{"compound": "cubic MgVPt", "space_group": "No. 216", "method": "DFT-PBE", "volume of the unit cell (Z = 4) [Å³]": 225.4, "volume per atom [Å³]": 18.78}
{"compound": "cubic ytterbium monoarsenide", "space_group": "No. 225", "method": "DFT (r2SCAN)", "volume of the unit cell [Å³]": 192.7, "number of atoms in the cell": 8}
{"compound": "half-Heusler ErNiSb", "method": "PET-OMat-S (machine-learned potential)", "volume of the unit cell (Z = 4) [Å³]": 251.1}
{"compound": "orthorhombic Ru5RhCo10", "space_group": "No. 21", "method": "DFT-PBEsol", "volume of the unit cell [Å³]": 363.0, "number of formula units Z": 2}
{"compound": "CoNiSi4", "space_group": "Pmmn", "method": "MACE-MPA-0 (machine-learned potential)", "volume of the unit cell [Å³]": 157.8, "number of formula units Z": 2}
{"compound": "tetragonal Zn2AsBr", "space_group": "No. 122", "method": "HSE06+D3", "volume of the unit cell (16 atoms) [Å³]": 388.2, "volume per atom [Å³]": 24.26}
{"compound": "LaAg2Ga2", "space_group": "I4/mmm", "method": "PET-OMat-S (machine-learned potential)", "volume of the unit cell [Å³]": 215.5, "number of formula units Z": 2}
{"compound": "triclinic Sr2BiV3O11", "space_group": "No. 2", "method": "DFT (r2SCAN)", "volume of the unit cell [Å³]": 491.0, "number of formula units Z": 2}
{"compound": "hexagonal LaMn2Ni3", "space_group": "No. 191", "method": "DFT (r2SCAN)", "volume of the unit cell [Å³]": 284.8, "number of formula units Z": 3}
{"compound": "Y2InP", "space_group": "R-3m", "method": "r2SCAN+SOC", "volume of the unit cell (hexagonal axes) [Å³]": 315.7, "number of atoms in the cell": 12, "volume per atom [Å³]": 26.31}
{"compound": "orthorhombic HfZrB2", "space_group": "No. 38", "method": "hybrid DFT (HSE06)", "volume of the unit cell [Å³]": 105.5, "number of formula units Z": 2}
{"compound": "orthorhombic lithium metagermanate", "space_group": "No. 36", "method": "DFT (r2SCAN)", "volume of the unit cell [Å³]": 253.4, "number of formula units Z": 4, "volume per atom [Å³]": 10.56}
{"compound": "CuI", "space_group": "P4/nmm", "method": "r2SCAN+rVV10", "volume of the unit cell [Å³]": 104.7, "number of formula units Z": 2, "volume per atom [Å³]": 26.18}
{"compound": "Ba3CrO6", "space_group": "Cmc21", "method": "DFT (r2SCAN)", "volume of the unit cell [Å³]": 807.6, "number of atoms in the cell": 40}
{"compound": "hexagonal SiGe", "space_group": "No. 187", "method": "PET-MAD-S 1.6 (machine-learned potential)", "volume of the unit cell [Å³]": 85.54, "number of atoms in the cell": 4}
{"compound": "orthorhombic La3MoS6", "space_group": "No. 26", "method": "r2SCAN+rVV10", "volume of the unit cell (Z = 4) [Å³]": 901.2}
{"compound": "tetragonal AgHg5Cu", "space_group": "No. 107", "method": "DFT (r2SCAN)", "volume of the unit cell (Z = 2) [Å³]": 291.2, "volume per atom [Å³]": 20.80}
{"compound": "cubic MgGa3", "space_group": "No. 221", "method": "mBEEF", "volume of the unit cell (4 atoms) [Å³]": 71.33}
{"compound": "rhombohedral SrNiH6", "space_group": "No. 166", "method": "DFT-PBEsol", "volume of the unit cell (hexagonal axes, 24 atoms) [Å³]": 214.7}
{"compound": "calcite-type cadmium(II) carbonate", "method": "SevenNet-l3i5 (machine-learned potential)", "volume of the unit cell (hexagonal axes, 30 atoms) [Å³]": 361.7, "volume per atom [Å³]": 12.06}
{"compound": "Rb2AgNbS4", "space_group": "Fddd", "method": "r2SCAN+rVV10", "volume of the unit cell (Z = 8) [Å³]": 1850}
{"compound": "orthorhombic ScNbN2", "space_group": "No. 62", "method": "DFT (r2SCAN)", "volume of the unit cell [Å³]": 181.6, "number of atoms in the cell": 16}
{"compound": "orthorhombic manganese dibromide", "space_group": "No. 72", "method": "r2SCAN+U+rVV10", "volume of the unit cell [Å³]": 370.9, "number of atoms in the cell": 12}
{"compound": "orthorhombic KNaSe3", "space_group": "No. 36", "method": "DFT (r2SCAN)", "volume of the unit cell (Z = 4) [Å³]": 561.8}
{"compound": "Rb2Sc2F4Br3Cl", "space_group": "I4mm", "method": "PET-MAD-S 1.6 (machine-learned potential)", "volume of the unit cell (Z = 2) [Å³]": 595.4, "volume per atom [Å³]": 24.81}
{"compound": "orthorhombic Cu3PAs", "space_group": "No. 25", "method": "PET-OMAD-S (machine-learned potential)", "volume of the unit cell [Å³]": 78.74, "number of formula units Z": 1, "volume per atom [Å³]": 15.75}
{"compound": "Ir2Ni", "space_group": "Pnma", "method": "PET-OMat-S (machine-learned potential)", "volume of the unit cell [Å³]": 161.1, "number of atoms in the cell": 12}
{"compound": "cubic zirconium(II) oxide", "method": "MACE-MPA-0 (machine-learned potential)", "volume of the unit cell [Å³]": 100.5, "number of atoms in the cell": 8}
{"compound": "Mo4CoGaSe5S3", "space_group": "Cm", "method": "DFT (r2SCAN)", "volume of the unit cell (Z = 2) [Å³]": 539.4}
{"compound": "monoclinic HfTaMoSi6", "space_group": "No. 3", "method": "MACE-MPA-0 (machine-learned potential)", "volume of the unit cell (9 atoms) [Å³]": 132.1}
{"compound": "triclinic AgBi2SbO6", "space_group": "No. 2", "method": "r2SCAN+rVV10", "volume of the unit cell [Å³]": 587.6, "number of atoms in the cell": 40}
{"compound": "orthorhombic TlCu3Te3", "space_group": "No. 71", "method": "r2SCAN+rVV10", "volume of the unit cell (28 atoms) [Å³]": 706.4}